{"compound": "ordered Mg₀.₅Hg₀.₅Te", "space_group": "I-42d", "system": "temperature: 300", "method": "derived from AMSET without the carriers' screening of phonons (r2SCAN's bands fitted to HSE06's, with spin-orbit coupling), and from the phonons' Boltzmann equation (r2SCAN)", "dimensionless figure of merit at 900 K, optimised over electron concentration, with the phonon thermal conductivity scaled from 300 K": 0.793}